First-principles data

r²SCAN predicts that NaAlP2S6 (space group Fdd2) (at 300 K) has a median group velocity of heat-carrying phonons along the direction of lowest thermal conductivity of 1.6 km s⁻¹ and a median relaxation time of heat-carrying phonons along the lowest-κ direction of 8.9 ps. r²SCAN gives monoclinic CaO₆RhSr₂ (space group P2₁/c) a phonon cutoff frequency of 708 cm-1, an average phonon frequency ⟨ω⟩ of 306 cm-1, a Debye characteristic temperature from the first moment of the phonon spectrum of 587 K, a largest phonon band gap of 44 cm-1, a zero-point energy correction of 56.9 meV/atom and a constant-volume specific heat capacity at 298 K of 0.489 kJ/(kg K). r2SCAN with HSE06 band edges predicts that Er on Sr's site in SrSeO3 (space group P21/m) has an emission FWHM at 300 K for hole capture in charge state 0 of 0.85 eV. r2SCAN+rVV10 gives monoclinic Br₄RbTl₂ (space group P2/m) an electric field gradient (EFG) Vzz at rubidium nuclei of -2.89 ×10²¹ V/m², an asymmetry parameter η of the Rb EFG tensor of 0.42, a Rb NQCC (absolute value) of 9.34 MHz and a max. NQR freq. (Rb) of 4.81 MHz. r2SCAN+rVV10 and r2SCAN predicts that Ba2SrAl2P4 (space group C2/m) has a strongest IR peak position of 297 cm-1, a maximum IR mode intensity of 1207 km/mol, a summed IR intensity ΣI_IR of 5034 km/mol and a highest polar LO phonon frequency of 457 cm-1. r2SCAN with HSE06 band edges predicts that C on N's site in SrSi7N10 (space group Pc) (site 2a at 0.63 0.13 0.3) has an unpaired electron count at charge +3 of 0.00, an unpaired electron count at charge +2 of 1, an unpaired electron count at charge +1 of 0.00, an unpaired electron count at charge 0 of 1 and an unpaired electron count at charge -1 of 0.00. r²SCAN gives Ba2Zn3Si (space group Fmmm) a DOS at EF of 0.40 per eV per atom. HSE06 gives Cd substituting for Au in Sc3NiAu2 (space group P4/mmm) (1 in 8) an electronic DOS in a window of about ±0.4 eV centered on the Fermi energy of 0.532 states/eV per atom. r²SCAN gives V3Ir2Pt (space group P4/mmm) a Re(ε) at 633 nm of 5.2 and a dielectric loss factor ε″ at 633 nm wavelength of 38. MACE-MPA-0 (machine-learned potential) predicts that LiNbO3-type MgO₃Ti has an enthalpy of formation of -3.1 eV/atom. When MgO3Ti (geikielite, rhombohedral, R-3) is measured, the formation enthalpy is -1573 kJ/mol (298 K). r2SCAN+U predicts that monoclinic CsK₂MnO₈P₂ (space group C2/m) has an E above hull of 0.0 meV/atom and a crystal density of 3.78 g/cm³. r²SCAN gives LiSr4Si4N8F (space group P4nc) a NN Si–N separation of 1.71 Å, a NN Li–F separation of 2.05 Å and a NN Sr–F separation of 2.55 Å. r²SCAN predicts that hexagonal Ir₆MnRu (space group P6̄m2) has a NN Ru–Ir separation of 2.67 Å and a NN Mn–Ir separation of 2.69 Å. HSE06 + SOC predicts that orthorhombic Ga₂Ru (space group Fddd) has a ni at 600 K of 2.2e+17 cm⁻³ and a ni at 900 K of 2.7e+18 cm⁻³. HSE06 gives trigonal Cd₄Se₇TeZn₄ (space group P3m1) a calculated widest gap in the density of states around EF of 0.709 eV and a calculated ε(lowest unoccupied) − ε(highest occupied) of 0.709 eV. r²SCAN predicts that tetragonal Pd₉Ta₂V (space group P4/mmm) has a DOS at EF of 0.22 per eV per atom.